Calculated properties

[r2SCAN+rVV10] V2Se3S in Pm, No. 6: E_above_hull = 23 meV/atom, cohesive energy = 4.41 eV per atom, electronic density of states at the Fermi level N(EF) = 0.37 per eV per atom, bare Sommerfeld coefficient = 5.28 mJ/(mol K²), mass density = 5.22 g/cc
[r²SCAN] LaSc3Ag4 in P4/mmm, No. 123: E_above_hull = 51 meV/atom, cohesive energy = 3.65 eV per atom, electronic density of states at the Fermi level N(EF) = 0.71 per eV per atom, bare Sommerfeld coefficient = 13.44 mJ/(mol K²), mass density = 6.69 g/cc
[r2SCAN+rVV10] Y4GeTe2S in P2/m, No. 10: E_above_hull = 14 meV/atom, cohesive energy = 5.40 eV per atom, electronic density of states at the Fermi level N(EF) = 0.35 per eV per atom, bare Sommerfeld coefficient = 6.56 mJ/(mol K²), mass density = 5.70 g/cc, DFT+SOC formation energy = -1.708 eV per atom
[r2SCAN, harmonic] Sr3Al2O6 in I4/mmm, No. 139: high-to-low edge ratio of the lowest-lying vibrational band gap at the r2SCAN level (1 if no gap opens) = 1, r2SCAN zero-point vibrational energy = 64.2 meV/atom, vib. entropy (298 K, r2SCAN) = 211 J/(mol K); vs lab value: Sr3Al2O6 (Pa-3): standard entropy = 255.38 J/(mol K) (298 K)
[r2SCAN+rVV10] Bi2O3-doped TiO2 glass (17 mol% Bi2O3) (remark: a learned potential made the glass): phonon entropy at room temperature = 2.44 k_B per atom, zero-point vibrational energy = 67.8 meV/atom
[r²SCAN] Sr2Pt4In3Bi in P-4m2, No. 115: E_above_hull = 60 meV/atom, cohesive energy = 4.32 eV per atom, electronic density of states at the Fermi level N(EF) = 0.38 per eV per atom, bare Sommerfeld coefficient = 9.0 mJ/(mol K²), mass density = 10.44 g/cc, DFT+SOC formation energy = -0.698 eV per atom
[PBEsol+DMFT] Ir3NiAu in P2/m, No. 10, m/n superlattice, m = 1, n = 1: linear specific heat coefficient γ = 19.180 mJ/(mol K²)
[PET-OMAD-S (machine-learned potential)] Ga2S2Te in I4_1md, No. 109: isotropically averaged linear thermal expansion coefficient (TEC) at room temperature = 16.24 10⁻⁶/K, heat-capacity-weighted average of the mode Grüneisen parameters at room temperature = 0.907, heat capacity Cp at room temperature = 115.75 J/(mol K), S_298.15 = 169.70 J/(mol K)
[r²SCAN] PtCuAu in I4mm, No. 107: E_above_hull = 42 meV/atom, cohesive energy = 4.41 eV per atom, electronic density of states at the Fermi level N(EF) = 0.38 per eV per atom, bare Sommerfeld coefficient = 2.67 mJ/(mol K²), mass density = 17.12 g/cc, DFT+SOC formation energy = -0.077 eV per atom
[r2SCAN+rVV10] SrFeP in P4/nmm, No. 129: E_above_hull = 136 meV/atom, cohesive energy = 4.21 eV per atom, electronic density of states at the Fermi level N(EF) = 0.46 per eV per atom, bare Sommerfeld coefficient = 3.27 mJ/(mol K²), mass density = 4.27 g/cc
[r2SCAN+U] NaCuCo2F8 in Cmmm: E_above_hull = 30 meV/atom, electronic density of states at the Fermi level N(EF) = 0.53 per eV per atom, bare Sommerfeld coefficient = 15.1 mJ/(mol K²), mass density = 4.22 g/cc
[r²SCAN] Al in I4/mmm, No. 139: E_above_hull = 94 meV/atom, cohesive energy = 3.50 eV per atom, electronic density of states at the Fermi level N(EF) = 0.40 per eV per atom, bare Sommerfeld coefficient = 0.94 mJ/(mol K²), mass density = 2.74 g/cc; vs lab value: Al (Fm-3m): density = 2.699 g/cm³ (99.996% Al); Al (fcc, Fm-3m): cohesive energy = 3.36 eV per atom; Al (phase not stated): Sommerfeld coefficient = 1.35 mJ/(mol K²) (low temperature, low-temperature heat capacity)